We ran rev-vdW-DF2 on NbMoSe<sub>4</sub> (P-3m1) and found that its conventional cell volume (12 atoms) is 254.5 Å³.